rhombohedral CoGaLa₂O₆ (space group R3̄, no. 148)
functional: r2SCAN+U
average LO phonon energy: 60 meV

tetragonal AlCuSe₄Si (space group I4̄, no. 82)
functional: r2SCAN meta-GGA
average LO phonon energy: 40 meV

YSbSe3 (space group P21/m)
functional: r2SCAN+rVV10 and r2SCAN
average LO phonon energy: 24 meV

orthorhombic CuS₃ScSr (space group Cmcm, no. 63)
functional: r2SCAN meta-GGA
average LO phonon energy: 36 meV

tetragonal GaInSe₄Zn (space group I4̄, no. 82)
functional: r2SCAN+rVV10 and r2SCAN
average LO phonon energy: 28 meV

La2HfN2S2 (space group I4/mmm)
functional: r2SCAN meta-GGA
average LO phonon energy: 47 meV

cubic Ba₄P₂S (space group Fd3̄m, no. 227)
functional: r2SCAN+rVV10 and r2SCAN
average LO phonon energy: 28 meV

LaBiS3 (space group P21/m)
functional: r2SCAN+rVV10 and r2SCAN
average LO phonon energy: 31 meV

tetragonal Ag₂MgS₄Sn (space group P4̄2m, no. 111)
functional: r2SCAN meta-GGA
average LO phonon energy: 36 meV

Ca2CuZn2As3 (space group P63/mmc)
functional: r2SCAN meta-GGA
average LO phonon energy: 28 meV

trigonal MgTe₅Zn₄ (space group P3m1, no. 156)
functional: r2SCAN+rVV10 and r2SCAN
average LO phonon energy: 27 meV

GeSb4S7 (space group P21/m)
functional: r2SCAN+rVV10 and r2SCAN
average LO phonon energy: 25 meV

Cd2TeSe (space group P3m1)
functional: r2SCAN+rVV10 and r2SCAN
average LO phonon energy: 23 meV

Bi14MoO24 (space group P1)
functional: r2SCAN meta-GGA
average LO phonon energy: 43 meV

rhombohedral BeS₄Zn₃ (space group R3m, no. 160)
functional: r2SCAN meta-GGA
average LO phonon energy: 48 meV

trigonal Al₂O₉Sr₃W (space group P3̄m1, no. 164)
functional: r2SCAN meta-GGA
average LO phonon energy: 77 meV

orthorhombic GeS₂Sn (space group Pmn2₁, no. 31)
functional: r2SCAN+rVV10 and r2SCAN
average LO phonon energy: 34 meV